Q: What does r²SCAN+rVV10 give for orthorhombic Cu6 Ga5 Mn13 Te24 (space group C222)?
A: The net magnetic moment is 4.00 μB per formula unit.

Q: What does r²SCAN+rVV10 give for triclinic Mo1 S6 V2 (space group P-1) (remark: another spin order may be lower)?
A: The net magnetic moment is 1.59 μB per formula unit.

Q: What does rev-vdW-DF2 give for GaAlSe3 (space group C2/m)?
A: The net magnetic moment is 0.00 μB per formula unit.

Q: What does vdW-DF-cx give for hexagonal H2 O6 Sc2 Se1 Y2 (space group P6_3/mmc)?
A: The net magnetic moment is 0.00 μB per formula unit.

Task: estimate the r²SCAN+U result for MgFeGaO4 (space group P4122).
Answer: net magnetic moment 0.00 μB per formula unit

Q: What does r²SCAN give for FeGaSi (space group C2/m) (remark: another spin order may be lower)?
A: The net magnetic moment is 0.62 μB per formula unit.

Task: estimate the r²SCAN+U result for orthorhombic Nb1 O5 Ti2 (space group Pca2_1) (remark: the magnetic order is undecided).
Answer: net magnetic moment 1.00 μB per formula unit

Q: What does r²SCAN give for orthorhombic calcium fluoroberyllate (space group Cmcm)?
A: The net magnetic moment is 0.00 μB per formula unit.

Q: What does r²SCAN give for Cr3Pt (space group Pm-3n)?
A: The net magnetic moment is 0.00 μB per formula unit.

Task: estimate the HSE06 result for triclinic Ge8 H24 N6 Ni1 O4 (space group P-1) (remark: another spin order may be lower).
Answer: net magnetic moment 2.00 μB per formula unit

Task: estimate the r²SCAN result for tetragonal Fe1 Ni1 Se2 (space group P4/nmm).
Answer: net magnetic moment 0.00 μB per formula unit

Task: estimate the r²SCAN result for rhombohedral Al3 O7 V1 (space group R3).
Answer: net magnetic moment 0.00 μB per formula unit